{"formula": "GaZnHfMg", "sg": "Pmmm", "xc": "r²SCAN+SOC", "cell volume (4 atoms) [Å³]": 69.25}
{"formula": "Ni4CoSi10", "sg": "C2/m", "xc": "MACE-MPA-0 (machine-learned potential)", "cell volume (30 atoms) [Å³]": 399.5}
{"formula": "Ba2PoTe4", "sg": "C2/m", "xc": "r²SCAN+rVV10", "cell volume (14 atoms) [Å³]": 562.1}
{"formula": "Cd2Ca5O7", "sg": "R-3m", "xc": "r²SCAN+rVV10", "cell volume (hexagonal axes, 42 atoms) [Å³]": 562.0, "volume per atom [Å³]": 13.38}
{"formula": "V2TiHf2Se10", "sg": "P-3m1", "xc": "rVV10", "cell volume [Å³]": 348.7, "number of atoms in the cell": 15}
{"formula": "Al3Pd2IrY3", "sg": "P-62m", "xc": "DFT (r2SCAN)", "cell volume (9 atoms) [Å³]": 177.1}
{"formula": "YZrTiNi9", "sg": "R3m", "xc": "hybrid DFT (HSE06)", "cell volume (hexagonal axes) [Å³]": 468.3, "number of formula units Z": 3}
{"formula": "CuSiO3", "sg": "Pmma", "xc": "SevenNet-0+D3(BJ) (machine-learned potential)", "remark": "not the ground state", "cell volume [Å³]": 113.9, "number of formula units Z": 2, "volume per atom [Å³]": 11.39}
{"formula": "Ta2LiKO6", "sg": "R3m", "xc": "DFT (r2SCAN)", "cell volume (hexagonal axes) [Å³]": 461.3, "number of formula units Z": 3}
{"formula": "Ga3Rh4Sc", "sg": "R-3m", "xc": "DFT (r2SCAN)", "cell volume (hexagonal axes, 24 atoms) [Å³]": 339.6}
{"formula": "Al2CuNi", "sg": "Cmme", "xc": "hybrid DFT (HSE06)", "cell volume [Å³]": 201.5, "number of formula units Z": 4, "volume per atom [Å³]": 12.60}
{"formula": "InGaAs2", "sg": "P3m1", "xc": "PET-OMat-S (machine-learned potential)", "cell volume [Å³]": 107.1, "number of formula units Z": 1}